{"formula": "Cs3Mo2F9", "sg": "R3m, #160", "xc": "r2SCAN+U", "unit cell volume (hexagonal axes, 42 atoms) [Å³]": 841.3}
{"formula": "Cu3PdTe2I3", "sg": "P3m1, #156", "xc": "r2SCAN+rVV10", "unit cell volume [Å³]": 239.8, "number of formula units Z": 1}
{"formula": "Mg2Zn3S5", "sg": "I4/mmm, #139", "xc": "r²SCAN", "unit cell volume [Å³]": 335.7, "number of formula units Z": 2, "volume per atom [Å³]": 16.79}
{"formula": "Hf3Zr2TiN6", "sg": "Cm", "xc": "GGA-PBE", "unit cell volume [Å³]": 276.9, "number of formula units Z": 2}
{"formula": "Ba2Ga4Te3Se5", "sg": "Pm, #6", "xc": "PET-OMat-S (machine-learned potential)", "unit cell volume [Å³]": 460.2, "number of formula units Z": 1, "volume per atom [Å³]": 32.87}
{"formula": "Cs2KPb2Cl8", "sg": "P-1", "xc": "PET-MAD-S 1.6 (machine-learned potential)", "unit cell volume [Å³]": 614.4, "number of formula units Z": 1}
{"formula": "Y2Rh3Si5", "sg": "C2/c, #15", "xc": "r²SCAN", "unit cell volume (40 atoms) [Å³]": 650.8}
{"formula": "defect chalcopyrite CdAl2Te4", "sg": "I-4, #82", "xc": "PET-OMat-S+D3(BJ) (machine-learned potential)", "unit cell volume [Å³]": 444.2, "number of atoms in the cell": 14}
{"formula": "C6H5ClN2", "sg": "P-1", "xc": "PET-MAD-S 1.6+D3(BJ) (machine-learned potential)", "unit cell volume [Å³]": 320.2, "number of atoms in the cell": 28, "volume per atom [Å³]": 11.44}
{"formula": "ordered W1.5Mo1.5Al", "sg": "R32, #155", "xc": "PET-OMAD-S (machine-learned potential)", "unit cell volume (hexagonal axes, 24 atoms) [Å³]": 360.9, "volume per atom [Å³]": 15.04}
{"formula": "Y6NiGe2", "sg": "P-62m, #189", "xc": "GGA-PBEsol", "unit cell volume (9 atoms) [Å³]": 215.7, "volume per atom [Å³]": 23.96}
{"formula": "Zn3BN3", "sg": "P4/mmm", "xc": "SevenNet-0 (machine-learned potential)", "unit cell volume (Z = 1) [Å³]": 73.80}
{"formula": "ordered Sn0.5Ge0.5O2", "sg": "P21/c, #14", "xc": "GGA-PBE", "unit cell volume [Å³]": 135.5, "number of atoms in the cell": 12}
{"formula": "LuScIn4S8", "sg": "C2/m", "xc": "PET-OMAD-S (machine-learned potential)", "unit cell volume (28 atoms) [Å³]": 659.5, "volume per atom [Å³]": 23.55}
{"formula": "BaPd3", "sg": "Pm-3m, #221", "xc": "GGA-PBE", "unit cell volume [Å³]": 81.84, "number of formula units Z": 1}
{"formula": "LaNiIn3", "sg": "I-4m2", "xc": "rMS-RPBEl", "unit cell volume (10 atoms) [Å³]": 238.2}
{"formula": "ZnTiNb2O8", "sg": "P2, #3", "xc": "r2SCAN+rVV10", "unit cell volume [Å³]": 131.4, "number of formula units Z": 1, "volume per atom [Å³]": 10.95}
{"formula": "Ti4AuAg", "sg": "P4/mmm, #123", "xc": "MACE-MPA-0 (machine-learned potential)", "unit cell volume [Å³]": 103.0, "number of atoms in the cell": 6}
{"formula": "TaWC2", "sg": "Pmm2, #25", "xc": "PET-MAD-S 1.6 (machine-learned potential)", "unit cell volume (4 atoms) [Å³]": 44.06}
{"formula": "HgMgSe2", "sg": "P3m1", "xc": "r²SCAN", "unit cell volume (16 atoms) [Å³]": 447.1, "volume per atom [Å³]": 27.94}
{"formula": "ZnSc2(SeO3)4", "sg": "Pc, #7", "xc": "r²SCAN", "unit cell volume (38 atoms) [Å³]": 578.7, "volume per atom [Å³]": 15.23}
{"formula": "ZnMoF6", "sg": "R-3", "xc": "HISS", "unit cell volume (hexagonal axes, Z = 3) [Å³]": 345.2, "volume per atom [Å³]": 14.38}
{"formula": "InWO3", "sg": "Pm-3m, #221", "xc": "GGA-PBEsol", "unit cell volume [Å³]": 62.18, "number of atoms in the cell": 5}
{"formula": "Cu2Cr2O7Cl2", "sg": "C2/m, #12", "xc": "r²SCAN", "unit cell volume [Å³]": 478.1, "number of atoms in the cell": 26}
{"formula": "V7Rh", "sg": "I4/mmm", "xc": "GGA-PBEsol", "unit cell volume (Z = 2) [Å³]": 206.5}
{"formula": "PdPtSe2S2", "sg": "P-1, #2", "xc": "LDA", "remark": "doubtful: it relaxed to a cell whose proportions differ from the given one's by over 8%", "unit cell volume (Z = 2) [Å³]": 229.3}
{"formula": "Zn2PbGeO6", "sg": "R3", "xc": "GGA-PBEsol", "unit cell volume (hexagonal axes, 30 atoms) [Å³]": 329.2, "volume per atom [Å³]": 10.97}
{"formula": "La2Ag3AuSi4", "sg": "C222, #21", "xc": "BEEF-vdW", "unit cell volume (Z = 2) [Å³]": 402.8}
{"formula": "ordered In0.2Ga0.8As", "sg": "Imm2, #44", "xc": "GGA-PBE", "unit cell volume (20 atoms) [Å³]": 497.1}
{"formula": "FrK3Br4", "sg": "Cmmm, #65", "xc": "PET-MAD-S 1.6 (machine-learned potential)", "unit cell volume [Å³]": 649.3, "number of formula units Z": 2}
{"formula": "NiPd2Si4", "sg": "C2/m", "xc": "GGA-PBEsol", "unit cell volume (14 atoms) [Å³]": 201.6, "volume per atom [Å³]": 14.40}
{"formula": "HfTaGe", "sg": "P4/nmm, #129", "xc": "HSE", "unit cell volume (6 atoms) [Å³]": 109.5}